Calculated properties

compound & symmetry & functional & electronic DOS at the Fermi energy [per eV per atom] \\
\hline
BaAg2SnTe4 & I222 & r²SCAN+rVV10 & 0.032 \\